tetragonal InGaAl2N4 [I-4], biaxially strained by -1.5% in the (001) plane / PBEsol / volume: 11.6 Å³/atom
Cs3CdBr5 [I4/mcm], electrons / r2SCAN + SOC / thermoelectric power at 300 K and a carrier density of 1e+18 cm⁻³: -405 uV/K / thermoelectric power at 300 K and a carrier density of 1e+19 cm⁻³: -214 uV/K / thermoelectric power at 300 K and a carrier density of 1e+20 cm⁻³: -70 uV/K
orthorhombic Mg2Zr3In3 [C222] / MACE-MPA-0 (machine-learned potential) (remark: doubtful: the cell and its end members may not have kept one structure) / energy of mixing ΔE_mix (reference states: MgZr3 and MgIn3, both in space group I4/mmm): -88.30 meV per atom
cubic Pd2ZrGa [Fm-3m] / r2SCAN / imaginary part of the interband dielectric function at 3 eV: 11 / imaginary part of the interband dielectric function at 5 eV: 15
tetragonal IrO2 [P42/mnm], ε_[100] = +2%, uniaxial / r2SCAN / minimum optical phonon frequency ω_min at the Γ point (imaginary modes negative): 181.5 cm^-1
fluorite-type CoSi2 [Fm-3m], +6.75% shear strain between [110] and [001] / PET-OMat-S (machine-learned potential) (remark: without LO-TO splitting) / top zone-centre optical mode: 355 cm^-1
Sr2Ir3Cu [R-3m] / PET-OMat-S (machine-learned potential) / volume: 19.1 Å³/atom
orthorhombic Y2FeO5 [Pnma], temp. 600 K / r2SCAN+U / median free path ℓ of the phonons that carry heat: 18 nm / median group velocity of heat-carrying phonons: 3.2 km s⁻¹ / median heat-carrier lifetime: 5.1 ps
rhombohedral CaBi2SnO6 [R3] / r2SCAN / K/μ: 3.24 / speed of sound (longitudinal): 3.82 km s⁻¹ / transverse elastic wave velocity vt: 1.79 km s⁻¹ / mean sound velocity vm: 2.01 km s⁻¹ / Debye temperature (ΘD): 244 K / minimum lattice thermal conductivity κ_min: 0.68 W/mK
rhombohedral Hf2AsSe2 [R-3m], (0001) surface plane, Se-terminated, with Hf beneath / r2SCAN+rVV10 / electron work function: 5.02 eV
monoclinic YScSi2O7 [C2] / r2SCAN / volume: 12.2 Å³/atom
tetragonal Zr3Ni4Bi4 [I-42m] / r2SCAN / √⟨u_c²⟩ of Zr at 298 K: 0.069 Å / root-mean-square displacement of zirconium perpendicular to the c axis at 298 K: 0.068 Å / √⟨u_c²⟩ of Ni at 298 K: 0.076 Å / root-mean-square displacement of nickel perpendicular to the c axis at 298 K: 0.075 Å / √⟨u_c²⟩ of Bi at 298 K: 0.074 Å / root-mean-square displacement of bismuth perpendicular to the c axis at 298 K: 0.074 Å